Calculated properties

HSE06 + SOC predicts that electrons in Sb₄SiTe₇ [P3̄m1] has a Seebeck coefficient S at T = 600 K and doping concentration 1e+19 cm⁻³ of -163 μV K⁻¹ and a Seebeck coefficient S at T = 600 K and doping concentration 1e+21 cm⁻³ of -77 μV K⁻¹.
r2SCAN+rVV10 predicts that the point defect V_Se⁰ in Ga₂TeSe₂ [I4₁md] (Se-rich) has an E_f of 2.4 eV.
r2SCAN meta-GGA predicts that HfCr₂Li₃S₆ [C2/m] has a resistivity–mean free path product along the worst axis of 125 ×10⁻¹⁶ Ω m².
r2SCAN meta-GGA gives Ga₄IrNi₃La₂ [P4̄m2] an electronic density of states N(E_F) with SO coupling of 0.66 per eV per atom.
HISS predicts that AlGa₅N₆ [Cmmm] (+1% (001) biaxial strain) has a calculated bandgap of 2.6 eV.
r2SCAN meta-GGA gives Sn₂CdPbS₄ [Imma] a formation energy of -0.5 eV/atom.
PBEsol+DMFT at 600 K with a fixed double counting, paramagnetic predicts that TaFeSi [Pnma] has a band gap of the paramagnetic state from DMFT of 0.0 eV, a ratio of the DMFT effective mass to the band mass of 2.14, a DMFT Sommerfeld coefficient per mole of formula units of 21.3 mJ/(mol K²), a largest equal-time local moment ⟨m_z²⟩^(1/2) from dynamical mean-field theory (DMFT) of 1.90 μB and a maximum persistent local moment μ_loc (one Cartesian component, paramagnetic DMFT) of 0.92 μB.
HSE06 hybrid DFT gives RhCu2In [P4/mmm] (+1.2% uniaxial strain along [001]) a volume per atom of 14 Å³/atom.
HSE06 hybrid DFT gives Te_Ge or Te_Si at the Ge/Si₀.₂₅Ge₀.₇₅(001) heterointerface (impurity sheet density 1.59×10¹⁴ cm⁻²) (remark: the alloy is an ordered stand-in) an interfacial segregation energy relative to bulk Si₀.₂₅Ge₀.₇₅ of -0.03 eV, an energy of segregation from the germanium interior to the interface of -0.04 eV and an energy of transfer from bulk Si₀.₂₅Ge₀.₇₅ to bulk germanium of 0.02 eV.
r2SCAN meta-GGA gives Ti5Si3 [I4/mcm] (remark: without LO-TO splitting) an ω_max(Γ) of 455 1/cm.
r2SCAN meta-GGA predicts that RbAu5 [P6/mmm] has a ρ(300 K) of 15 uOhm cm.
HSE06 + SOC gives electrons in LiSbO₃ [Pnna] a peak τ-scaled power factor σS²/τ at 300 K of 2.7 ×10¹⁰ W/(m K² s), a peak τ-scaled power factor σS²/τ at 600 K of 7.5 ×10¹⁰ W/(m K² s) and a peak τ-scaled power factor σS²/τ at 900 K of 14 ×10¹⁰ W/(m K² s).